Calculated properties

| Crystal | Space group | System | Functional | Result |
|---|---|---|---|---|
| MgHfRuRh | F-43m | - | PET-MAD-S 1.6 (machine-learned potential) | softest optical mode frequency at q = 0 (negative if unstable) 158.0 cm^-1 |
| V4Ni | C2/m | - | MACE-MPA-0 (machine-learned potential) | softest optical mode frequency at q = 0 (negative if unstable) 100.3 cm^-1 |
| SnCdS2 | R-3m | - | LDA | softest optical mode frequency at q = 0 (negative if unstable) 72.91 cm^-1 |
| MoGe2 | P6222 | - | CHGNet 0.3.0 (machine-learned potential) | softest optical mode frequency at q = 0 (negative if unstable) 40.75 cm^-1 |
| In2TlAl2Sb5 | Imm2 | - | PET-OMat-S (machine-learned potential) | softest optical mode frequency at q = 0 (negative if unstable) 24.45 cm^-1 |
| Ba3Mg2Cu2As4 | P-3m1 | - | r²SCAN | softest optical mode frequency at q = 0 (negative if unstable) 47.52 cm^-1; Tr(κL)/3 at 300 K 2.608 W/m·K; phonon thermal conductivity κph in the plane normal to c at 300 K 2.656 W/m·K; c-axis lattice thermal conductivity at 300 K 2.511 W/m·K; orientation-averaged phonon thermal conductivity at 300 K for isotopically pure material 2.636 W/m·K |
| LiFe2IO6 | R3 | fixed LiNi2IO6 cell | r²SCAN | softest optical mode frequency at q = 0 (negative if unstable) 145.3 cm^-1 |
| BaCaOSe | P63mc | on the lattice of BaCaOS | PBEsol | softest optical mode frequency at q = 0 (negative if unstable) 48.64 cm^-1; mean high-frequency relative permittivity 4.418; directionally averaged long-wavelength refractive index 2.102; optical birefringence (extraordinary minus ordinary) -0.019 |
| BaLaPt2Bi2 | P-3m1 | - | PBEsol | softest optical mode frequency at q = 0 (negative if unstable) 29.74 cm^-1 |
| Al3BN2P2 | Cm | fixed Al3BN2As2 cell | PET-OMat-S (machine-learned potential) | softest optical mode frequency at q = 0 (negative if unstable) 155.7 cm^-1 |
| YHfZr2 | P4/mmm | - | PET-OMat-S (machine-learned potential) | softest optical mode frequency at q = 0 (negative if unstable) 69.11 cm^-1 |
| ZrSn2Se6 | P-3m1 | fixed ZrPt2Se6 cell | HSE06+D3(BJ) | softest optical mode frequency at q = 0 (negative if unstable) 47.82 cm^-1 |
| Ba2Mg3Ag | R-3m | - | SevenNet-l3i5 (machine-learned potential) | softest optical mode frequency at q = 0 (negative if unstable) 38.72 cm^-1 |
| Mg2CdSe2Te | Cmc21 | -1% [100] uniaxial strain | r²SCAN | softest optical mode frequency at q = 0 (negative if unstable) 41.27 cm^-1; mean high-frequency relative permittivity 5.159; directionally averaged long-wavelength refractive index 2.271 |
| YGa2Si2 | P-3m1 | - | HSE06 | softest optical mode frequency at q = 0 (negative if unstable) 99.10 cm^-1 |
| BaSrCd2Zn2 | P-3m1 | - | HSE06 | softest optical mode frequency at q = 0 (negative if unstable) 53.91 cm^-1 |